Formula	Symmetry	Theory	Result
HfMgF6	Fm-3m	PBE0	cell volume (32 atoms) 507.5 Å³; volume per atom 15.86 Å³
cobalt(III) chloride (CoCl3)	R-3	LDA	cell volume (hexagonal axes, 24 atoms) 444.0 Å³; volume per atom 18.50 Å³